Calculated properties

Task: estimate the HSE06 result for ZrHf2Ru (P4mm, tetragonal).
Answer: unit-cell volume 79.18 Å³ and number of atoms in the cell 4

Q: What does r²SCAN+rVV10 give for PbMgCdCl6 (P-31c)?
A: The conventional cell volume (Z = 2) is 464.8 Å³ and the volume per atom is 25.82 Å³.

Q: What does r2SCAN give for Li2Zr2Rh2TlSb (P-4m2, tetragonal)?
A: The unit cell volume is 134.9 Å³, the number of formula units Z is 1 and the volume per atom is 16.86 Å³.

Task: estimate the r²SCAN+rVV10 result for Cs2Pd2ThTe4 (C2/m).
Answer: volume of the unit cell 611.5 Å³ and number of atoms in the cell 18

Task: estimate the revPBE+D3(BJ) result for 1T-SnSe2 (P-3m1).
Answer: unit cell volume (Z = 1) 74.45 Å³ and volume per atom 24.82 Å³

Q: What does PET-MAD-S 1.6 (machine-learned potential) give for K2CO3 (P21/c)?
A: The conventional cell volume (Z = 4) is 372.3 Å³.

Task: estimate the LDA result for SiGa (Pm-3m, cubic).
Answer: unit cell volume (2 atoms) 31.74 Å³ and volume per atom 15.87 Å³

Q: What does r2SCAN give for scandium oxyiodide (P21/c, monoclinic)?
A: The volume of the conventional unit cell (12 atoms) is 283.8 Å³.

Task: estimate the r2SCAN result for Ca4Pt4Si3Ge (R3).
Answer: conventional cell volume (hexagonal axes) 776.2 Å³ and number of formula units Z 3

Q: What does PBE+U give for Mn2Fe2V2O9 (P-3c1, trigonal)?
A: The volume of the conventional unit cell (30 atoms) is 327.3 Å³ and the volume per atom is 10.91 Å³.

Task: estimate the r²SCAN+rVV10 result for Sr2IrP (Amm2, orthorhombic).
Answer: unit-cell volume (8 atoms) 206.1 Å³

Q: What does r2SCAN give for ZnY2O4 (Cmcm, orthorhombic)?
A: The unit cell volume (28 atoms) is 370.8 Å³ and the volume per atom is 13.24 Å³.

Task: estimate the PET-MAD-S 1.6 (machine-learned potential) result for InBAsSb (P4/mmm, tetragonal).
Answer: unit cell volume 83.17 Å³ and number of formula units Z 1

Q: What does r²SCAN+D3(BJ) give for Al5AsSb4 (R3m)?
A: The volume of the conventional unit cell (hexagonal axes, 30 atoms) is 831.4 Å³.

Task: estimate the r2SCAN result for Sr2Hf3O8 (C2/m).
Answer: cell volume (26 atoms) 394.0 Å³

Q: What does r2SCAN give for SmThN2Cl (P3m1, trigonal)?
A: The cell volume (5 atoms) is 99.95 Å³ and the volume per atom is 19.99 Å³.

Task: estimate the PBEsol result for NbWMoSi6 (Fmm2, orthorhombic).
Answer: cell volume V (Z = 4) 492.8 Å³ and volume per atom 13.69 Å³

Q: What does r²SCAN+rVV10 give for Tl4(CO3)Cl2 (Amm2, orthorhombic)?
A: The cell volume V is 445.8 Å³ and the number of formula units Z is 2.

Q: What does PBEsol give for BaSr3In4N4 (I4mm, tetragonal)?
A: The unit-cell volume (24 atoms) is 504.0 Å³.

Task: estimate the r2SCAN result for Mn6S4SeTe (Cm, monoclinic) (remark: not the ground state).
Answer: unit cell volume (Z = 2) 588.0 Å³

Task: estimate the r2SCAN result for NaSi2N3 (P31, trigonal).
Answer: cell volume (18 atoms) 188.1 Å³

Task: estimate the PBEsol result for NaLuO2 (C2/m).
Answer: unit cell volume 711.2 Å³ and number of atoms in the cell 56

Task: estimate the r²SCAN+rVV10 result for PdPtS4 (P21/c, monoclinic).
Answer: volume of the unit cell (12 atoms) 234.8 Å³

Task: estimate the PBEsol result for Zn3HgSe2Te2 (Amm2, orthorhombic).
Answer: unit-cell volume (16 atoms) 426.9 Å³